Calculated properties

intermetallic Sr₃AgGa₂ (space group Cmmm) was studied in r2SCAN, where its D(EF) equals 0.58 per eV per atom.
intermetallic TaPt₂Cu (space group Pmmn) was studied in r2SCAN, where its D(EF) equals 0.36 per eV per atom.